Ca2GeO4 (Pnma) by hybrid DFT (HSE06) => theoretical smallest direct gap 5.57 eV
Nb3Mo13 (No. 38) by optB88-vdW (remark: doubtful) => density of states within about 0.4 eV of the Fermi energy 0.540 states/eV per atom
RbBeInF6 (P21/m) by r²SCAN + spin-orbit coupling => hole-band spin splitting 0.00 meV, spin-splitting coefficient αVB 0.00 eV Å, spin splitting ΔCB 0.00 meV, linear spin-splitting coefficient of the conduction band 0.00 eV Å
ScAl3(100) (Pm-3m) on TiRu(100) (Pm-3m) by r²SCAN+rVV10 => work of separation 4.93 J m⁻², closest atomic contact across the interface 2.44 angstrom, ΔΦ (ScAl3 relative to TiRu) 0.52 eV
Ti3Te2 (No. 139) by vdW-DF3-opt2 => energy barrier for interlayer sliding 7.05 meV Å⁻², energy barrier for interlayer sliding at the more resistant gap if two exist 7.05 meV Å⁻²
SrRh2F11 (No. 140) by DFT (r2SCAN) => electron effective mass in the ab plane 27 m₀
film of Ti(0001) on rhenium diboride-structured ReB2(10−10) by r²SCAN+rVV10 (remark: this method failed its lab check) => work of separation 6.44 J m⁻², work of adhesion (lesser of the work of separation and twice the metal surface energy) 4.81 J m⁻², Young–Dupré contact angle 0 °
YMgRhPd (No. 216) by DFT (r2SCAN) => electronic DOS at the Fermi energy 0.50 per eV per atom